tetragonal Al6 Li1 Ti1 (P4/mmm, No. 123) by r2SCAN -> net magnetic moment μ 0.00 μB per atom
cubic Ag1 Mg2 Ni1 (Fm3̄m, No. 225), (110) face, 8.9 Å film by LDA -> work function Φ 4.15 eV
hexagonal Gd₂O₂S by r2SCAN -> average vibrational frequency of the gadolinium atoms 137 cm⁻¹, average vibrational frequency of the oxygen atoms 398 cm⁻¹, average vibrational frequency of the sulfur atoms 236 cm⁻¹
tetragonal Hf1 N2 Zn1 (I4̄2d, No. 122) by r2SCAN -> ab-plane effective electron mass 0.58 m_e, electron m* (∥ c) 0.78 m_e
monoclinic F5 Fe1 Mn1 (C2/c, No. 15) by r2SCAN+U -> constant-volume specific heat (Cv, 298 K) 0.723 kJ/(kg K)
LaTeF (P63/mmc) by PBEsol -> min. optical phonon freq. at Γ (imag. as negative) 77.01 cm⁻¹
hexagonal Bi3 Sc3 Zr2 (P6₃/mcm, No. 193) by r2SCAN -> mean atoms-in-molecules (AIM) basin volume for Sc 15.4 Å3, mean atoms-in-molecules (AIM) basin volume for Zr 18.5 Å3, mean atoms-in-molecules (AIM) basin volume for Bi 37.0 Å3
CoRu4Ir4 (I4/mmm) by r2SCAN with spin–orbit coupling -> orbital magnetic moment of cobalt with spins along c 0.109 μ_B, orbital magnetic moment of ruthenium with spins along c 0.004 μ_B, orbital moment of Ru for a-axis magnetisation 0.000 μ_B
tetragonal Na4 O5 Te1 (I4, No. 79) by PBEsol -> formation enthalpy -1.53 eV per atom
orthorhombic Cd2 S1 Se2 Zn1 (Cmc2₁, No. 36) by G0W0 from r2SCAN -> calculated target G0W0 bandgap for the scissors-shifted spectrum 2.26 eV, calculated QP gap at the G0W0 level 2.26 eV
tetragonal Ge1 Th2 (I4/mcm, No. 140) by r2SCAN -> real part of the dielectric function at 633 nm -6.7, imaginary part of the dielectric function at 633 nm 28
monoclinic Ca1 O8 V4 (Cm, No. 8) by r2SCAN+U -> max. atomic moment 1.44 μ_B, saturation magnetic polarisation Js 0.00 T, energy gain of the FM state over the most stable alternative spin configuration -1 meV per magnetic atom
Rh2CoGa (P4/mmm) by r2SCAN -> real part of the dielectric function at 633 nm -0.71, imaginary part of the dielectric function at 633 nm 22
CsNdTe2 (R-3m), at 300 K by r2SCAN+rVV10 -> phonon frequency below which 50% of the heat is carried for a grain size of 100 nm 43 cm⁻¹, phonon frequency below which 90% of the heat is carried for a grain size of 100 nm 104 cm⁻¹
Mg3MnS4 (P2/c) by r2SCAN -> rms vibrational amplitude of S in the a direction at 298 K 0.082 angstrom, rms vibrational amplitude of S in the b direction at 298 K 0.082 angstrom, root-mean-square displacement of sulfur along the c axis at 298 K 0.082 angstrom
orthorhombic Ag1 Pd2 Y3 (Cmmm, No. 65) by r2SCAN -> Y 4d PDOS at EF (states/eV/Y atom) 0.81, Pd 4d PDOS at EF (states/eV/Pd atom) 0.19, Ag 4d PDOS at EF (states/eV/Ag atom) 0.077
Rb2HfSi3O9 (P63/m) by HSE06 -> calculated E_gap 6.65 eV
monoclinic Ca1 Rb2 S4 Zn2 (C2/m, No. 12), point defect V_S[0] (3-fold site), 36-atom cell, from the pure elements by r2SCAN -> formation enthalpy 3.62 eV
monoclinic C1 Pd1 V3 (C2/m, No. 12) by r2SCAN -> bulk resistivity times mean free path along the axis where the product is largest 30.8 ×10⁻¹⁶ Ω m²
hexagonal Te1 Zr1 (P6̄m2, No. 187) by r2SCAN -> net magnetic moment μ 0.00 μB per atom
NaAgZrTe3 (P21/m) by r2SCAN+rVV10 -> b-axis electron effective mass 0.30 m_e, electron effective mass along [100] 0.44 m_e, effective mass of electrons along the ab-plane normal 3.7 m_e
4H-SiC channel with a Si₀.₈Al₀.₂N₁.₂₇ dielectric by dielectric-dependent PBE0 (remark: a learned potential made the glass) -> calculated band gap of the dielectric 4.903 eV
BaSbO2Cl (Cmcm), Fe on Sb's site by HSE06 -> transition level ε(0/+) measured from the VBM 0.00 eV, transition level ε(0/+) measured down from the CBM 3.98 eV, transition level ε(-/0) measured from the VBM 1.71 eV, transition level ε(-/0) measured down from the CBM 2.27 eV
monoclinic Ca1 O6 Ta2 (C2/m, No. 12) by r2SCAN -> dimensionless Fröhlich coupling strength for electrons 3.34, Eb (electron polaron) 251 meV, electron-polaron mass m_pol 3.6 m_e, hole Fröhlich parameter αh 3.72, hole-polaron binding energy Eb 292 meV, ⟨ħω_LO⟩ 73 meV
orthorhombic Ca1 Pb2 Sr1 Te4 (Imma, No. 74), Imma order with 46% unlike pairs by HSE06 -> density 6.227 g/cc, avg. NN distance rNN 3.257 angstrom, unit-cell parameter a 9.259 angstrom, b lattice parameter 9.260 angstrom, cell length c 13.09 angstrom
TiMnSn (P63/mmc) by r2SCAN -> nearest-neighbour Mn–Sn distance 2.66 angstrom, first-neighbor distance r(Ti–Ti) 2.89 angstrom
NaSbTeO6 (P-31c) by r2SCAN -> number of 5s electrons per antimony atom in filled states 0.7, antimony 5s band centre (filled states only, valence band top at zero) -7.54 eV, number of 5p electrons per antimony atom in filled states 1.1, antimony 5p band centre (filled states only, valence band top at zero) -4.08 eV, number of 5s electrons per tellurium atom in filled states 0.7, tellurium 5s band centre (filled states only, valence band top at zero) -9.18 eV
CaSn₀.₈₇₅V₀.₁₂₅O₃ (Pnma, No. 62), random substitutional alloy by r2SCAN+U -> average volume per atom 12.2 Å^3/atom
rhombohedral Ge2 Se4 V1 (R3̄m, No. 166) by r2SCAN+rVV10 -> log-log slope of magnetic moment versus volume 0.03, bulk modulus (K) 37.4 GPa
Tb2O2S (P-3m1) by r2SCAN -> magnitude of the S quadrupole coupling constant 2.59 MHz, highest-frequency S NQR line 1.30 MHz
monoclinic Cu6 Ga2 Zn1 (C2/m, No. 12) by r2SCAN -> bare plasma frequency ωpl 8.23 eV, Fermi-surface rms average of vF 11.6 ×10⁵ m/s, ρλ 8.63 ×10⁻¹⁶ Ω m², ħω_p,min 7.42 eV, maximum Drude plasma frequency 8.82 eV, ρλ product along the best axis 7.62 ×10⁻¹⁶ Ω m²
tetragonal Na1 O10 Te4 Y1 (P4₂/nbc, No. 133) by r2SCAN, corrected for spin-orbit coupling -> formation enthalpy -1.68 eV per atom